Simulation summary

formula & space group & system & measured & theory & remark & result \\
\hline
amorphous Si$_{44}$Te$_{37}$Ge$_{19}$ & - & - & - & r2SCAN+rVV10 & a learned potential made the glass & density 4.24 g/cm³ \\
FeRh & P4/nmm & - & - & DFT-r2SCAN & - & density 9.93 g/cm³; energy above competing phases 130 meV/atom; cohesive energy 5.16 eV/atom; states at Fermi level 0.55 per eV per atom \\
amorphous La$_{2}$O$_{3}$-Al$_{2}$O$_{3}$-HfO$_{2}$-SiO$_{2}$ (molar ratio 31.3:21.4:26:21.4) & - & - & - & r2SCAN+rVV10 & a learned potential made the glass & density 5.64 g/cm³ \\
amorphous HfO$_{2}$-SiO$_{2}$-ZrO$_{2}$-La$_{2}$O$_{3}$ (molar ratio 51.8:31.1:13.5:3.6) & - & - & - & r2SCAN+rVV10 & a learned potential made the glass & density 6.668 g/cm³; Young's modulus 124.359 GPa; mean coordination of the cations 5.792; mean bond length 2.061 Å; formation energy -3.483 eV/atom \\
ScFe$_{3}$Bi$_{4}$O$_{12}$ & C2 & - & - & DFT-r2SCAN & - & density 8.12 g/cm³; energy above competing phases 36 meV/atom; cohesive energy 4.78 eV/atom \\
Nb$_{6}$Sr$_{14}$O$_{29}$ & P1 & - & - & r2SCAN+rVV10 & - & density 4.95 g/cm³; energy above competing phases 60 meV/atom; cohesive energy 6.23 eV/atom \\
Al$_{3}$Cu$_{2}$ & P$\bar{3}$m1 & - & a = 4.106, c = 5.094 Å (τ3) & DFT-r2SCAN & - & density 4.753 g/cm³; mean distance to the nearest neighbour 2.457 Å; lattice constant a 4.100 Å; lattice constant c 4.992 Å; mean distance from the Cu site to its 11 nearest neighbours 2.609 Å \\
triclinic AlBi7Si8O28 & P1 & - & - & B3LYP & - & density 5.95 g/cm³; energy above competing phases 76 meV/atom \\
amorphous SiO$_{0.07}$N$_{1.29}$ & - & - & - & r2SCAN+rVV10 & a learned potential made the glass & density 3.06 g/cm³ \\
MnIr$_{5}$Ta$_{2}$ & Amm2 & - & - & DFT-PBEsol & - & density 19.80 g/cm³; mean distance to the nearest neighbour 2.689 Å; lattice constant a 4.430 Å; lattice constant b 5.503 Å; lattice constant c 9.481 Å; mean distance from the Mn site to its 12 nearest neighbours 2.727 Å \\
Mg2Sn3O8 & P4332 & - & - & DFT-r2SCAN & - & density 5.36 g/cm³; energy above competing phases 56 meV/atom; cohesive energy 4.92 eV/atom \\
amorphous Se$_{44}$Si$_{32}$As$_{24}$ & - & - & - & r2SCAN+rVV10 & a learned potential made the glass & density 3.51 g/cm³ \\
Au$_{3}$CuNbAs$_{3}$ & C2/m & - & - & r2SCAN+rVV10 & - & density 11.72 g/cm³; energy above competing phases 103 meV/atom; cohesive energy 4.10 eV/atom; states at Fermi level 0.26 per eV per atom \\
CuCo$_{8}$Hf$_{3}$ & R3m & - & - & DFT-r2SCAN & - & density 11.3 g/cm³ \\
Hg5Se & C2/m & - & - & r2SCAN+rVV10 & - & density 11.94 g/cm³; cohesive energy 1.11 eV/atom; states at Fermi level 0.28 per eV per atom \\
Co$_{53}$Y$_{25}$Fe$_{22}$ glass & - & - & - & DFT-r2SCAN & a learned potential made the glass & density 6.842 g/cm³; mean coordination 12.0; mean bond length 2.792 Å; formation energy 0.0116 eV/atom \\
Ag4BiF8 & R-3m & - & - & DFT-r2SCAN & elastically unstable & density 5.52 g/cm³ \\
Mn$_{35}$Co$_{31}$B$_{20}$P$_{14}$ glass & - & - & - & DFT-r2SCAN & a learned potential made the glass & density 6.69 g/cm³ \\
Al$_{8}$Sc$_{3}$Ge & Cmmm & NM calculation & - & DFT-r2SCAN & - & density 3.43 g/cm³; cohesive energy 4.17 eV/atom; states at Fermi level 0.349 per eV per atom \\
ScZr3C2NHF & R3m & - & - & DFT-r2SCAN & - & density 5.75 g/cm³; energy above competing phases 85 meV/atom; cohesive energy 6.55 eV/atom; states at Fermi level 0.23 per eV per atom \\
Al$_{2}$PN & P$\bar{3}$m1 & - & - & DFT-r2SCAN & - & density 2.61 g/cm³; cohesive energy 4.64 eV/atom \\
CuGd$_{3}$O$_{6}$ & P$\bar{1}$ & - & - & r2SCAN+U & - & density 7.84 g/cm³; energy above competing phases 27 meV/atom \\
Co$_{2}$TaAs$_{2}$ & P$\bar{3}$m1 & - & - & DFT-r2SCAN & - & density 10.17 g/cm³; mean distance to the nearest neighbour 2.336 Å; lattice constant a 3.782 Å; lattice constant c 5.916 Å; mean distance from the As site to its 4 nearest neighbours 2.264 Å \\
amorphous HfO$_{2}$-Ta$_{2}$O$_{5}$-Al$_{2}$O$_{3}$-Sc$_{2}$O$_{3}$ (molar ratio 61.1:20.1:15.3:3.5) & - & - & - & r2SCAN+rVV10 & a learned potential made the glass & density 7.76 g/cm³ \\